SrP3 in C2/m, at 2 GPa | PBEsol | average volume per atom: 20.4 Å3/atom
SrCuSbOSe2 in P2_1/m, oxygen-site nitrogen (N(O)), under the most favorable growth conditions for the defect | r²SCAN with HSE06 band edges | energy of formation for net charge 0 with the electron chemical potential at the VBM: 3.45 eV | energy of formation for net charge -1 with the electron chemical potential at the VBM: 3.50 eV
AgCuAl2Te4 in I-4, electron transport | r²SCAN with spin–orbit coupling | S (600 K, doping 1e+18 cm⁻³): -395 uV/K | S (600 K, doping 1e+19 cm⁻³): -227 uV/K | S (600 K, doping 1e+20 cm⁻³): -147 uV/K | S (600 K, doping 1e+21 cm⁻³): -96 uV/K
Sr2Ni5Si4 in C2/m | r2SCAN | mean Bader basin volume V_Bader of Sr: 19.1 Å^3 | mean Bader basin volume V_Bader of Ni: 14.6 Å^3 | mean Bader basin volume V_Bader of Si: 18.4 Å^3